Calculated properties

When BaZnIn3 (I4mm) is calculated with isotropic Eliashberg theory in r2SCAN, the T_c (iso. Eliashberg, r2SCAN) is 0.3 K.